NiAlF6 [P-1, No. 2] was studied in r2SCAN+U, where its magnetic moment per formula unit equals 0.00 μB. Within r2SCAN+D3(BJ), Ta2NbTiS8 [Pmm2] (remark: another spin order may be lower) is found to have a magnetic moment of 2.60 μB/formula unit. Fe2CoPt3 [P2/m, No. 10] was studied in optPBE-vdW (remark: another spin order may be lower), where its net magnetic moment equals 8.91 μB per formula unit. Ti7TaC8 [Fm-3m, No. 225] was studied in r²SCAN, where its total spin moment equals 0.00 μB per formula unit. Ca2La4Mn2ON [I4/mmm, No. 139] was studied in LDA (remark: another spin order may be lower), where its total magnetic moment equals 6.97 μB/formula unit. Within r2SCAN+rVV10, PbZn4Sn3O12 [R3c, No. 161] is found to have a total magnetization per formula unit of 0.00 Bohr magnetons. Within HSE06+D3, CaGa2Te2S2 [R-3m] is found to have a magnetic moment per formula unit of 0.00 μB. Within HSE06, wittichenite-type Cu3SbS3 is found to have a net moment of 0.00 μB/formula unit. CH2ClF [P21] was studied in rev-vdW-DF2, where its net moment equals 0.00 μB/formula unit. Within r²SCAN, K4Ga2O3(O2)2 [P-1] is found to have a total magnetic moment of 0.00 μB per formula unit. Within r²SCAN, La15Ge9O [P63mc] is found to have a total spin moment of 2.71 μB per formula unit. Within r²SCAN, TiCoB3 [Cmcm, No. 63] is found to have a magnetic moment of 0.00 μB per formula unit.